First-principles data

* Ca3Ga2O6 (space group R-3m), (10-11) surface: r2SCAN+rVV10 (remark: perhaps lowered by a distortion) γ_surf 1.26 J/m2
* Zr2BeB3 (space group P6/mmm), (11-21) surface: r2SCAN meta-GGA γ_surf 3.03 J/m2
* NiAs-type rhodium monotelluride, (10-10)-oriented surface: r2SCAN+rVV10 γ_surf 0.77 J/m2
* Cu2Mg3 (space group #127), (111)-oriented surface: r2SCAN meta-GGA γ_surf 1.09 J/m2